| crystal | symmetry | system | theory | remark | result |
|---|---|---|---|---|---|
| orthorhombic Na2NiSeS | Cmc21, no. 36 | - | r²SCAN | - | energy above hull 36 meV/atom; cohesive energy 3.38 eV/atom; density 3.61 g/cm³ |
| cubic LiEu2(CN2)I3 | Fd-3m, no. 227 | - | r²SCAN | - | energy above hull 0.0 meV/atom; cohesive energy 4.37 eV/atom; density 5.54 g/cm³; formation energy with spin-orbit coupling -1.370 eV/atom |
| TiTc (111) [Pm-3m] on a MgTiO3 (0001) [R-3] substrate | - | - | r2SCAN+rVV10 | this method failed a lab check: work of separation | work of separation 1.62 J/m² |
| Zr2GeSi | P21/m | - | r²SCAN | - | elastic constant (C11) 290 GPa; elastic constant (C12) 72.3 GPa; elastic constant (C13) 75.7 GPa; elastic constant (C22) 239 GPa; elastic constant (C23) 112 GPa; elastic constant (C33) 222 GPa |
| P63/mmc C(0001) on C2/m In2Si2O7(110) | - | - | r2SCAN+rVV10 | - | shortest distance across 2.94 Å; interface dipole -0.52 eV |
| monoclinic monocalcium silicate | C2/c, no. 15 | - | HSE | - | calculated least direct gap 6.59 eV; calculated band gap with spin-orbit coupling 6.59 eV |
| orthorhombic NbRuPdPt | Pmmm, no. 47 | - | r²SCAN | - | mean Bader charge (Nb) 1.52 e; mean Bader charge (Ru) -0.25 e; mean Bader charge (Pd) -0.40 e; mean Bader charge (Pt) -0.87 e |
| tetragonal Hf3CuZn2 | P4/mmm, no. 123 | - | r²SCAN | - | site moments (Cu) 0.08 μB |
| tetragonal Ru2Ge3 | - | (001) surface plane, outermost layer a half-occupied layer of RuGe2, subsurface Ru | r²SCAN | - | outer atoms move out from slab middle (Ru) -0.16 Å; outer atoms move out from slab middle (Ge) -0.19 Å |
| monoclinic Cd2Sn2SbP3 | C2, no. 5 | - | HSE06 with spin–orbit coupling | - | undoped Seebeck coefficient (best conducting, 600 K) -435 μV/K; undoped Seebeck coefficient (best conducting, 900 K) -279 μV/K; undoped Seebeck coefficient (second, 600 K) -468 μV/K; undoped Seebeck coefficient (second, 900 K) -301 μV/K; undoped Seebeck coefficient (third, 600 K) -491 μV/K; undoped Seebeck coefficient (third, 900 K) -313 μV/K |
| orthorhombic CaBi2 | Cmcm, no. 63 | - | GGA-PBEsol | - | lowest optical phonon at the zone centre (negative if imaginary) 30.61 cm⁻¹ |
| tetragonal PtRhO4 | I41md, no. 109 | - | r²SCAN | - | calculated band gap with spin-orbit coupling 0.00 eV |
| Ba4PdCu3 | Pmm2 | - | r²SCAN | - | absorption of a small sphere in water (400 to 700 nm) 27 μm²/μm³; absorption of a small sphere in water (700 to 1350 nm) 8.3 μm²/μm³ |
| orthorhombic C3H5CdNO2S | P212121, no. 19 | - | r2SCAN+rVV10 | - | gap slope with pressure 52.4 meV/GPa; calculated gap slope with log volume -1.86 eV; calculated least direct gap slope with log volume -1.15 eV; hydrostatic bulk modulus 35.5 GPa |
| tetragonal BeGeN2 | I-42d, no. 122 | conduction electrons | r2SCAN with spin–orbit coupling | - | highest power factor over relaxation time (300 K) 7.7 ×10¹⁰ W/(m K² s); highest power factor over relaxation time (600 K) 24 ×10¹⁰ W/(m K² s); highest power factor over relaxation time (900 K) 47 ×10¹⁰ W/(m K² s) |
| orthorhombic TlBaLaSc2Se2S4 | Cmmm, no. 65 | - | r²SCAN | - | density 4.70 g/cm³; energy above competing phases 62 meV/atom; cohesive energy 5.02 eV/atom |